Simulation summary

At the PET-OMAD-S (machine-learned potential) level, cubic SnAgLa (F-43m, No. 216) shows a volume of 27.4 Å³/atom.

According to r2SCAN, tetragonal BiMg₅Ga₂ (I4/mmm, No. 139) (+1.6% biaxial (001) strain at constant perpendicular cell length) has a density of states within about 0.2 eV of the Fermi level of 0.380 states/eV per atom, an energy relative to the unstrained cell of 3.466 meV/atom and a mean in-plane stress, positive in tension of 1.625 GPa.

At the a model fitted to full electron-phonon transport (PBEsol, on bands fitted to HSE06's) level, tetragonal CdMgSe₂ (P-4m2, No. 115) shows a best power factor with electrons, as a mean over directions, by a model fitted to full matrix elements of 4.0 μW/(cm K²).

According to HSE06, beta-SnB₄O₇(100) (top layer B, then 2 O, from the bulk band edges) has a surface electron affinity of 2.59 eV.

According to r2SCAN+rVV10, monoclinic H₄CoO₂F₂ (C2/m, No. 12) has a net moment of 0.33 μB/atom.

According to r2SCAN with HSE06 band edges, the V_B defect in rhombohedral Sr₇ZrB₆O₁₈ (R-3, No. 148) has a unpaired electrons (charge +2) of 1, a unpaired electrons (charge +1) of 0.00, a unpaired electrons (charge 0) of 1, a unpaired electrons (charge -1) of 0.00 and a unpaired electrons (charge -3) of 0.00.

According to r2SCANh, monoclinic Al₁₆Cu₈Ag₈GeS₃₁ (Cm, No. 8) has a net moment of 0.00 μB/atom.

At the r2SCAN level, rhombohedral IrCu₂Cs₂O₆ (R-3m, No. 166) shows a volume of 16.5 Å³/atom.

According to r2SCAN+U, Nb-1212 (NbCu₂GdSr₂O₈) (I4/mcm, No. 140) has a mean Bader basin volume (Sr) of 16.2 Å³, a mean Bader basin volume (Gd) of 13.6 Å³, a mean Bader basin volume (Cu) of 9.5 Å³, a mean Bader basin volume (Nb) of 8.8 Å³ and a mean Bader basin volume (O) of 12.6 Å³.

According to HSE06, tetragonal ZnCuF₄ (I-4, No. 82) has a computed band gap of 5.36 eV.

According to vdW-DF-cx, LaLu3Te4F4 (Imm2) has a volume of 21.0 Å³/atom.

According to r2SCAN, orthorhombic IrRhO₄ (Cmmm, No. 65) has a states at the Fermi level of 0.40 per eV per atom.

At the r2SCAN level, the (111) surface of Ni3Ga (Pm-3m) (ending in Ni3Ga over Ni3Ga) shows a surface energy of 1.82 J/m2.

At the r2SCAN+rVV10 level, monoclinic Ca₂SbSe (C2/m, No. 12) shows a computed band gap with spin-orbit coupling of 0.00 eV.

At the r2SCAN0 level, monoclinic C₇H₄BrNS (P2₁, No. 4) (at p = 3 GPa) shows a computed smallest direct gap of 3.958 eV.

According to r2SCAN, hexagonal Ga₆Mg₂Y (P6/mmm, No. 191) has a resistivity times mean free path along worst axis of 13.8 ×10⁻¹⁶ Ω m².

According to r2SCAN, Si₀.₉₂Mg₀.₀₈O₁.₉₂ glass (remark: a learned potential made the glass) has a static dielectric constant of 4.270.

According to r2SCAN shifted to the HSE06 gap+SOC, orthorhombic BiZnSr₂As (Cmc2₁, No. 36) has a refractive index at long wavelengths of 3.22, an electronic permittivity of 10.3, a refractive index at 589 nm of 3.85, a birefringence at long wavelengths of 0.418, a birefringence at 589 nm of 0.153 and an onset of direct absorption at 1 per μm of 1.18 eV.

At the HSE06+D3(BJ) level, Nb2S (P4/nmm) (+3% uniaxial strain along [110]) shows a volume of 16.1 Å³/atom.

According to r2SCAN, CrFe4Rh (F-43m) (+2.25% biaxial strain in the (001) plane, other dimensions held) has a computed band gap of 0.00 eV.

According to r2SCAN, tetragonal Ga₂CuIr₄Sc (P4/mmm, No. 123) has a resistivity times mean free path along worst axis of 15.8 ×10⁻¹⁶ Ω m².

At the r2SCAN+rVV10 level, tetragonal ZnCdSe₂ (P-4m2, No. 115) shows an energy of formation of -0.76 eV/atom.

According to r2SCAN, Zr2AlSb3 (P-4m2) has a states at the Fermi level per eV per atom of its element (Zr 4d) of 0.54, a states at the Fermi level per eV per atom of its element (Al 3p) of 0.23, a states at the Fermi level per eV per atom of its element (Sb 5s) of 0.008 and a states at the Fermi level per eV per atom of its element (Sb 5p) of 0.17.

At the r2SCAN level, tetragonal In₂AuAsTe₂ (I-42m, No. 121) shows an energy of formation of -0.35 eV/atom.